* Co3Al3Si4 (Im-3m, No. 229): r2SCAN calculated band gap 0.0 eV